DFT results

Ti3Pt2Ga3 in P-62m; DFT (r2SCAN); imaginary dielectric function ε_2 (interband only) at 0.5 eV: 56; imaginary dielectric function ε_2 (interband only) at 0.75 eV: 56; imaginary dielectric function ε_2 (interband only) at 1 eV: 69; imaginary dielectric function ε_2 (interband only) at 1.25 eV: 40; imaginary dielectric function ε_2 (interband only) at 1.5 eV: 32; imaginary dielectric function ε_2 (interband only) at 2 eV: 23
Fe3Pt in Cmcm; DFT (r2SCAN); imaginary dielectric function ε_2 (interband only) at 3 eV: 15; imaginary dielectric function ε_2 (interband only) at 5 eV: 6.4
Lu3HgN in Pm-3m; DFT (r2SCAN); imaginary dielectric function ε_2 (interband only) at 3 eV: 12; imaginary dielectric function ε_2 (interband only) at 5 eV: 6.9
MoNb2Ta in #139; DFT (r2SCAN); imaginary dielectric function ε_2 (interband only) at 0.5 eV: 36; imaginary dielectric function ε_2 (interband only) at 0.75 eV: 31; imaginary dielectric function ε_2 (interband only) at 1 eV: 22; imaginary dielectric function ε_2 (interband only) at 1.25 eV: 18; imaginary dielectric function ε_2 (interband only) at 1.5 eV: 20; imaginary dielectric function ε_2 (interband only) at 2 eV: 20